When Ge1 H1 Se1 (Immm, No. 71) is calculated with r²SCAN+rVV10, the E_above_hull is 102 meV atom⁻¹, the E_coh is 3.09 eV per atom and the D_calc is 4.01 g/cm³.
When intermetallic Co5AlCu (I4mm, No. 107) is calculated with DFT-HSE06 (remark: doubtful: it includes the strain energy of another functional's geometry), the E_f is -0.11 eV per atom.
We ran r²SCAN with HSE06 band edges on Mg on Y's site in X2-Y2SiO5 (C2/c) (site 8f at 0.14 0.12 0.84, in the growth that favours it most) (remark: further charges may be stable) and found that its defect formation energy at mid-gap is 0.11 eV.
When a potassium atom occupying a mercury lattice site in mercury cadmium oxide HgCd2O3 (R-3m, No. 166) is calculated with r²SCAN, against HSE06's band edges, the depth of the donor charge transition level from the CBM is 0.51 eV, the acceptor ionization energy is 0.81 eV and the ionization energy of the deepest defect level, measured from the nearer band edge is 0.51 eV.
We ran DFT-r2SCAN on α-CdUO4 and found that its bulk modulus B is 170 GPa.
We ran PET-OMat-S+D3(BJ) (machine-learned potential) on YScIn2N4 (I4/mmm) (at 4 GPa) and found that its lowest zone-centre optic mode frequency (negative when imaginary) is 102.0 1/cm.
When Na3 S1 Se3 Ta1 (R3m, No. 160) is calculated with r²SCAN+rVV10, the m*_DOS (electrons) is 4.2 m_e, the conduction band effective density of states N_c at 300 K is 2.1e+20 cm^-3, the energy separation between the two lowest conduction bands is 0.00 eV, the effective hole mass is 9.2 m_e, the m*_DOS,h is 7.4 m_e and the hole effective density of states (Nv) at 300 K is 5e+20 cm^-3.
When Cd4 Se3 Te1 (R3m, No. 160) is calculated with r²SCAN+rVV10 shifted to the HSE06 gap, the n(0) is 2.57, the optical permittivity ε_opt is 6.61, the index of refraction n for 589 nm light is 2.77, the birefringence in the long-wavelength limit is 0.000, the double refraction for 589 nm light is 0.018 and the E_onset (direct absorption, α = 1/μm) is 1.10 eV.
We ran DFT-r2SCAN on intermetallic Cs4NaAgBi2 (C2/m, No. 12) and found that its cell volume per atom is 47.0 Å³ per atom.
We ran r²SCAN-L on TaMo3SSe7 (Pm) (remark: doubtful: it includes the strain energy of another functional's geometry) and found that its E_f is -0.77 eV per atom.
When intermetallic TiTa2Rh3 (Cmmm, No. 65) is calculated with DFT-r2SCAN, the cell volume per atom is 15.3 Å³ per atom.
We ran DFT-r2SCAN on intermetallic Zn3GaAl12 (P4/mmm, No. 123) and found that its PDOS(E_F) of zinc 3d orbitals per eV per atom of Zn is 0.019, its PDOS(E_F) of gallium 4s orbitals per eV per atom of Ga is 0.083, its PDOS(E_F) of gallium 4p orbitals per eV per atom of Ga is 0.26 and its PDOS(E_F) of aluminum 3p orbitals per eV per atom of Al is 0.25.
We ran r²SCAN+rVV10 on the aluminum hafnium selenide Al2HfSe5 (Cmcm, No. 63) and found that its calculated band gap E_g is 0.61 eV.
We ran DFT-HSE06 on the sodium scandium technetium oxide Na2Sc2TcO6 (C2/m, No. 12) and found that its calculated smallest direct gap is 3.52 eV.
When Cd2 Ge1 Se4 (I-42m, No. 121) is calculated with DFT-HSE06, the calculated band gap E_g is 2.28 eV.
We ran DFT-r2SCAN on the (102) surface of AgZn3 (P-4m2) and found that its surface energy γ is 0.96 J/m^2.
When Ag1 B1 C4 N4 (P-43m, No. 215) is calculated with DFT-HSE06, the cell volume per atom is 19.3 Å³ per atom.
We ran DFT-r2SCAN on intermetallic Au2MnAl (P4/mmm, No. 123) and found that its cell volume per atom is 16.1 Å³ per atom.
We ran DFT-r2SCAN on intermetallic MnZn3 (Pnma, No. 62) and found that its D_calc is 7.38 g/cm³, its signed distance to the hull of all other phases (positive above) is 52 meV atom⁻¹, its E_coh is 1.96 eV per atom and its N(E_F) is 0.32 per eV per atom.
We ran r²SCAN+U on perovskite KNiF3 and found that its isotropic shear modulus is 46.1 GPa, its isotropic modulus of elasticity E is 117 GPa, its aggregate Poisson's ratio is 0.272, its elastic constant C11 is 165 GPa, its elastic constant C12 is 46.3 GPa and its elastic constant C13 is 46.3 GPa. In the lab, it shows a shear modulus of 45.6 GPa (perovskite, 298 K, Hill average of measured single-crystal constants, ultrasonic pulse) and a Poisson's ratio of 0.273 (perovskite, 298 K, Hill average of measured single-crystal constants, ultrasonic pulse).
We ran DFT-r2SCAN on intermetallic Ag3Al (I4/mmm, No. 139) and found that its lightness in the CIE L*a*b* color space is 86, its colour parameter a* is 4, its CIE 1976 b* coordinate is 7 and its chroma C* is 8.
We ran DFT-r2SCAN on intermetallic Mg5AuZn2 (I4/mcm, No. 140) and found that its main component V_zz of the EFG tensor at Zn is -4.10 ×10²¹ V/m², its Zn quadrupolar asymmetry parameter η_Q is 0.11, its abs(C_Q) for Zn is 12.1 MHz and its highest zero-field quadrupole resonance frequency of the Zn nuclei is 3.61 MHz.
We ran DFT-HSE06 on the aluminum tungsten oxide AlWO4 (C2/m, No. 12) and found that its calculated smallest direct gap is 2.38 eV and its calculated band gap including spin-orbit coupling is 2.31 eV.
We ran DFT-r2SCAN on Sc2Pt3In2 (C2/m) and found that its ρλ product along the least favorable axis is 42.5 ×10⁻¹⁶ Ω m².
We ran DFT-r2SCAN on intermetallic CaNiIr (Imma, No. 74) and found that its D_calc is 9.84 g/cm³.
We ran r²SCAN+rVV10 on chalcopyrite CdSiSb2 and found that its main component V_zz of the EFG tensor at Cd is 3.69 ×10²¹ V/m², its Cd quadrupolar asymmetry parameter η_Q is 0.00, its main component V_zz of the EFG tensor at Si is 0.19 ×10²¹ V/m², its Si quadrupolar asymmetry parameter η_Q is 0.00, its main component V_zz of the EFG tensor at Sb is -23.6 ×10²¹ V/m² and its Sb quadrupolar asymmetry parameter η_Q is 0.73.
When intermetallic Co2Ni5Pt (Pbam, No. 55) is calculated with DFT-r2SCAN, the N(E_F) with SOC is 0.99 per eV per atom and the cohesive energy E_c including the spin-orbit interaction is 4.68 eV per atom.
When interstitial H in Mg3ZnO4 (P-43m) is calculated with r²SCAN with HSE06 band edges, the unpaired electron count at charge +1 is 0.00, the unpaired electron count at charge 0 is 1 and the unpaired electron count at charge -1 is 0.00.
We ran DFT-r2SCAN on LiMgBi (Cmmm) and found that its E_f is -0.30 eV per atom.
We ran DFT-PBEsol on intermetallic CuIrGa2 (Fm-3m, No. 225) and found that its N(E) within ~0.2 eV of E_F is 0.405 states/eV per atom, its mean Fermi velocity ⟨v_F⟩ is 7.764 10⁵ m/s, its elastic constant C11 is 173.8 GPa, its elastic constant C12 is 181.0 GPa and its elastic constant C44 is 56.02 GPa.
We ran DFT-r2SCAN on intermetallic BaZnGa3 (I4mm, No. 107) and found that its bandwidth of hyperbolic dispersion is 0.00 eV and its average interband contribution to Im(ε) in the 800–2500 nm range is 23.
When B2 C3 Tb2 (Cmmm, No. 65) is calculated with DFT-r2SCAN, the Bader partial charge averaged over Tb sites is 1.53 e, the Bader partial charge averaged over B sites is 0.10 e and the Bader partial charge averaged over C sites is -1.08 e.